{"formula": "La4RhGe3", "sg": "Pmm2", "xc": "r2SCAN meta-GGA", "maximum ρλ over the transport axes [×10⁻¹⁶ Ω m²]": 58.5, "charge-current spin polarization P_j [%]": -10}
{"formula": "CrV4Se8", "sg": "F-43m, #216", "xc": "r2SCAN meta-GGA", "main component V_zz of the EFG tensor at Cr [×10²¹ V/m²]": 0.00, "main component V_zz of the EFG tensor at V [×10²¹ V/m²]": 0.37, "(V_xx − V_yy)/V_zz at the V site": 0.00, "absolute value of the nuclear quadrupole coupling constant of vanadium [MHz]": 0.471, "highest NQR transition frequency for V [MHz]": 0.101}
{"formula": "ZnS0.625Te0.375/Zn0.8125Cd0.1875S0.5625Se0.4375 on GaAs(110)", "xc": "HSE06 with spin–orbit coupling", "CBM of Zn0.8125Cd0.1875S0.5625Se0.4375 relative to ZnS0.625Te0.375 [eV]": -0.266, "VBM of ZnS0.625Te0.375 relative to Zn0.8125Cd0.1875S0.5625Se0.4375 [eV]": 0.679, "calculated bandgap of ZnS0.625Te0.375 [eV]": 1.987, "calculated bandgap of Zn0.8125Cd0.1875S0.5625Se0.4375 [eV]": 2.400}
{"formula": "RuAu3Al4", "sg": "P4/mmm, #123", "xc": "DFT-LDA", "formation energy [eV atom⁻¹]": -0.41}
{"formula": "CaScPt", "sg": "Pnma, #62", "xc": "r2SCAN meta-GGA", "shear modulus μ [GPa]": 22.7, "elastic modulus [GPa]": 61.4, "Poisson ratio": 0.35, "crystallographic density D_x [g/cm3]": 6.67, "bulk modulus (K) [GPa]": 69.1, "universal elastic anisotropy index": 0.17}
{"formula": "rhombohedral CrI3", "xc": "r²SCAN+U+rVV10", "centroid of the Cr-projected phonon DOS [cm^-1]": 208, "centroid of the I-projected phonon DOS [cm^-1]": 89}
{"formula": "WRuAl2", "sg": "Ama2", "case": "on the lattice of WRuIr2", "xc": "r²SCAN+D3(BJ)-ATM", "calculated band-gap energy [eV]": 0.00}
{"formula": "Ba3Zn2Ge2", "sg": "C2/m, #12", "xc": "r2SCAN meta-GGA", "interband contribution to ε_2 at 0.5 eV": 26, "interband contribution to ε_2 at 0.75 eV": 20, "interband contribution to ε_2 at 1 eV": 15, "interband contribution to ε_2 at 1.25 eV": 13, "interband contribution to ε_2 at 1.5 eV": 15, "interband contribution to ε_2 at 2 eV": 14}
{"formula": "BiVO4", "sg": "C2/c", "experiment": "density = 6.95 g/cm³ (clinobisvanite, from X-ray cell)", "xc": "r2SCAN meta-GGA", "E_hull [meV per atom]": 76, "E_coh per atom [eV atom⁻¹]": 5.09, "crystallographic density D_x [g/cm3]": 5.91, "formation enthalpy with spin-orbit coupling [eV atom⁻¹]": -1.952}
{"formula": "CaZr2TeO8", "sg": "Cmmm, #65", "case": "tellurium antisite on the zirconium site", "xc": "r²SCAN with HSE06 band edges", "remark": "further charges may be stable", "emission bandwidth at room temperature for electron capture by a center of charge +1 [eV]": 0.69}
{"formula": "ordered Mg0.25Cd0.75Te", "sg": "P-43m, #215", "xc": "HSE06 hybrid DFT", "calculated widest band gap in the vicinity of the Fermi level [eV]": 1.966, "calculated HOMO-LUMO energy gap ΔE_HL [eV]": 1.966}
{"formula": "Sr3Cu2O4F2", "sg": "I4/mmm, #139", "xc": "r²SCAN+U", "absolute value of the nuclear quadrupole coupling constant of oxygen [MHz]": 6.89, "highest NQR transition frequency for O [MHz]": 1.98, "main component V_zz of the EFG tensor at F [×10²¹ V/m²]": -0.98, "(V_xx − V_yy)/V_zz at the F site": 0.00}
{"formula": "Zr3NiLiCuAl3", "sg": "P-62c, #190", "xc": "MACE-MPA-0 (machine-learned potential)", "mean atomic volume [Å3/atom]": 16.5}
{"formula": "Y3MoO7", "sg": "C2221", "xc": "r²SCAN+U", "average molybdenum spin moment with its induced spin polarisation included [μ_B]": 1}
{"formula": "La4Ir2Sn", "sg": "Cmcm, #63", "xc": "r2SCAN meta-GGA", "position of the reflectivity dip [nm]": 430, "reflectance R(λ_dip) [%]": 46}
{"formula": "beta-Si3N4", "sg": "P63/m", "case": "Ge on Si's site next to Ge on Si's site", "xc": "PBE0", "charge-state transition level (0/-2) referenced to the VBM [eV]": 5.05}
{"formula": "NbRu3Si2", "sg": "P4/mmm, #123", "case": "molybdenum-on-niobium substitution, 1 in 4", "xc": "GGA-PBEsol", "electronic density of states near the Fermi level (within about 0.4 eV) [states/eV per atom]": 0.544}
{"formula": "ZrSe3", "sg": "P21/m, #11", "experiment": "highest zone-centre phonon = 302 cm⁻¹ (298 K, Ag mode, Raman)", "xc": "rVV10", "remark": "without LO-TO splitting", "ω_max(Γ) [cm^-1]": 273}
{"formula": "Mo3B2(110) (P4/mbm)/BaCu2Se2(001) (Pnma) Schottky contact", "xc": "r²SCAN+rVV10 with HSE06 band edges", "remark": "this method failed a lab check: a barrier's change between two metals on one substrate", "E_c − E_F at the interface [eV]": 0.80, "E_F − E_v at the interface [eV]": 0.89}
{"formula": "La2RhAgBi4", "sg": "P-4m2, #115", "case": "neutral lanthanum antisite on the silver site, 32-atom cell, from the pure elements", "xc": "GGA-PBEsol", "remark": "doubtful: the cell's symmetry or starting geometry may have kept it from a lower structure", "defect formation energy [eV]": -0.17}
{"formula": "AlGe3MoN5", "sg": "P-1, #2", "xc": "r2SCAN meta-GGA", "mean atomic volume [Å3/atom]": 12.3}
{"formula": "Fe2Ni3", "sg": "C2/m, #12", "xc": "r2SCAN meta-GGA", "incompressibility [GPa]": 199}
{"formula": "Ca2Al2Te5", "sg": "P-3m1, #164", "xc": "HSE06+D3", "calculated E_g (direct) [eV]": 1.124, "VRH shear modulus G [GPa]": 12.67, "aggregate Young's modulus Y (VRH) [GPa]": 32.18, "c11 [GPa]": 58.09, "c12 [GPa]": 21.46, "c13 [GPa]": 9.42}
{"formula": "Sc2FeCo3", "sg": "P63/mmc, #194", "xc": "r2SCAN meta-GGA", "volume magnetization μ_0M [T]": 0.79, "spin polarisation at the Fermi level [%]": -55}